Calculated properties

| compound | symmetry | case | theory | remark | result |
|---|---|---|---|---|---|
| yttrium copper oxide (Y₃CuO₆) | P1̄, triclinic | (001)-oriented surface, half a plane of O termination above Cu and, on the other side, half a plane of O termination above O and Y | r²SCAN | - | mean surface energy 1.46 J/m²; mean tensile surface stress averaged over directions -1.2 N/m |
| yttrium platinum boride (YPt₂B) | P6₂22, hexagonal | - | r2SCAN with spin–orbit coupling | The undoped crystal's own electrons and holes change the coefficient by 10 μV/K or more up to 10²¹ per cm³ at 300 K, up to 10²¹ at 600 K and up to 10²¹ at 900 K, and the second set's often at heavier doping and lower temperature too. Those values, of which some even have their sign reversed, hang on the overlap, and on giving electrons and holes the same relaxation time. r2SCAN can close a real gap. HSE06 gives these bands no gap | undoped Seebeck coefficient (300 K) -9 μV/K; undoped Seebeck coefficient (600 K) -18 μV/K; undoped Seebeck coefficient (900 K) -30 μV/K |
| thallium zinc molybdenum fluoride (TlZnMoF₆) | Imma, orthorhombic | - | r2SCAN+U | - | electrons per atom (filled shells, Tl 6s) 1.9; band centre from the valence band top (filled shells, Tl 6s) -3.55 eV; electrons per atom (filled shells, Tl 6p) 0.4; band centre from the valence band top (filled shells, Tl 6p) -3.96 eV; electrons per atom (filled shells, Zn 3d) 9.9; band centre from the valence band top (filled shells, Zn 3d) -4.14 eV |
| Ba2MgIrO6 | P63mc | (21-30) surface | r²SCAN | - | surface energy 0.95 J/m2 |
| lanthanum orthoantimonate | P2₁/c, monoclinic | self-localized electron | r²SCAN | - | trapping energy 0.42 eV; level below conduction band 1.98 eV; distortion energy 1.56 eV; hopping barrier 0.39 eV |
| Mg2SeS | P-4m2 | -1% uniaxial strain along [100] | GGA-PBEsol | doubtful | hole mass (harmonic mean over directions) 0.603 m_e |
| TiAg2 | Cmcm | - | OFR2 | not the ground state | magnetic moment 0.22 μB/atom |
| francium lithium europium chloride (Fr₂LiEuCl₆) | Fm3̄m, cubic | - | r2SCAN+rVV10 | - | site moments (Eu) 6.13 μB; site moments (Cl) -0.03 μB |
| non-crystalline Si₀.₆₅Y₀.₂₄Al₀.₁₁O₁.₈₂ | - | - | r2SCAN+rVV10 | a learned potential made the glass | harmonic heat capacity (100 K) 0.239 J/(g K); harmonic heat capacity (150 K) 0.368 J/(g K); harmonic heat capacity (200 K) 0.473 J/(g K); harmonic heat capacity (250 K) 0.559 J/(g K); harmonic heat capacity (300 K) 0.629 J/(g K); harmonic heat capacity (400 K) 0.732 J/(g K) |
| LaY2Ni4Zn2 | C2/m | (20-1) surface, ending in La over Y | r²SCAN | - | work function 2.42 eV |
| Cu2As2O7 | C2/c | - | r²SCAN | - | nearest neighbours (As–O) 1.65 Å; nearest neighbours (Cu–O) 1.91 Å |
| K3NaW2O8 | C2/c | - | r²SCAN | - | bulk modulus 30 GPa |
| cesium barium antimonide (CsBaSb) | P6₃/mmc, hexagonal | - | HSE | - | theoretical band gap 1.04 eV |
| strontium gallium oxide (Sr₃Ga₄O₉) | P1̄, triclinic | - | r²SCAN | - | mean Bader basin volume (Sr) 18.2 Å³; mean Bader basin volume (Ga) 9.0 Å³; mean Bader basin volume (O) 16.8 Å³ |
| TmOI(001) (P4/nmm)/BaMoO₄(001) (I4₁/a) heterojunction | - | - | r2SCAN+rVV10 with HSE06 band edges | 4f levels left out | valence offset (film less substrate) 1.16 eV; conduction offset (film less substrate) -0.35 eV |
| Tl₅SbS₄Cl₂ | Amm2, orthorhombic | - | HSE | - | theoretical band gap 1.87 eV |
| Chevrel-phase Mo₃Se₄ | - | evaluated at temperature T = 300 K | r²SCAN | - | cubic forces at classical thermal displacements percent of harmonic 19; four phonon percent of heat carrying phonons scattering 2; tunnelling percent of conductivity 4 |
| scandium platinum phosphide (ScPt₅P) | P4/mmm, tetragonal | - | r²SCAN | - | nearest neighbours (Pt–P) 2.45 Å; nearest neighbours (Sc–Pt) 2.80 Å |
| half-Heusler MgNiSb | - | - | r²SCAN | - | colour CIELAB (L*) 52; colour CIELAB (a*) 36; colour CIELAB (b*) -20; colour CIELAB (C*) 42 |
| Rb₂CdGeCl₆ | Fm3̄m, cubic | - | r2SCAN+rVV10 shifted to the HSE06 gap | - | refractive index at long wavelengths 1.93; electronic permittivity 3.73; refractive index at 589 nm 2.02; Abbe number 12; onset of direct absorption at 1 per μm 3.52 eV; theoretical onset above band gap 0.91 eV |
| intermetallic Pd₃AuSn | C2/c, monoclinic | (001)-oriented surface, 9.2 Å thick film | vdW-DF-cx | - | density of states within about 0.2 eV of the Fermi level 0.476 states/eV per atom |
| intermetallic CaAgIn₄ | Cmcm, orthorhombic | - | r²SCAN | - | states at the Fermi level 0.29 per eV per atom |
| intermetallic CaScMg | P4/nmm, tetragonal | - | r²SCAN | - | volume 29.4 Å³/atom |
| KAuS | Cmcm | - | r2SCAN+rVV10 | without LO-TO splitting | highest zone-center phonon 331 cm-1 |
| L12 Mn₃Ge | - | - | LAK | doubtful | volume 16.0 Å³/atom |
| GeAsTe | Pnna | - | r2SCAN+rVV10 | - | isochoric specific heat at 298 K 0.258 J/(g K) |
| AgCuIn2Te2Se2 | C2 | - | r2SCAN+rVV10 | - | mean on site force constant (Ag) 52 N/m; mean on site force constant (Cu) 60 N/m; mean on site force constant (In) 121 N/m; mean on site force constant (Te) 121 N/m; mean on site force constant (Se) 115 N/m |
| barium scandium plutonium oxide (Ba₂ScPuO₆) | Fm3̄m, cubic | - | r²SCAN | - | energy above hull 0.0 meV/atom; cohesive energy 6.21 eV/atom; density 7.21 g/cm³; formation energy with spin-orbit coupling -3.408 eV/atom |
| iron scandium bromide (FeSc₇Br₁₂) | R3̄, rhombohedral | - | r2SCAN+rVV10 | - | field gradient Vzz (Fe) 7.93 ×10²¹ V/m²; field gradient's asymmetry (Fe) 0.01 |
| Fe2P-type Mn2P | P-62m | - | r²SCAN | - | absorption of a small sphere in water (400 to 700 nm) 16 μm²/μm³; absorption of a small sphere in water (700 to 1350 nm) 4.9 μm²/μm³ |
| Ag2P2O7 | C2/m | - | HSE | - | electronic permittivity 4.56; refractive index 2.14; birefringence 0.800; reflectance below the gap 0.131; electronic polarisability 18.0 Å³ per formula unit |
| β-Zn2P2O7 | C2/m | C on O's site, site 2c at 0 0 0.5, in the growth that favours it most | r2SCAN with HSE06 band edges | - | formation energy with Fermi level at valence band top (charge +1) 2.16 eV; formation energy with Fermi level at valence band top (charge -1) 6.58 eV; formation energy with Fermi level at valence band top (charge -2) 9.95 eV |